Calculated properties

| formula | space group | method | unit-cell volume (hexagonal axes) [Å³] | number of formula units Z |
|---|---|---|---|---|
| Al1 Ru8 Ti3 | R3m | PBEsol | 534.0 | 3 |